Simulation summary

## Ca2Ba2SiGeS8 in Pm
r²SCAN results
remark: doubtful: the cell and its end members may not have kept one structure
formation energy referenced to the P21/m phases of BaCaGeS4 and BaCaSiS4: 0.938 meV atom⁻¹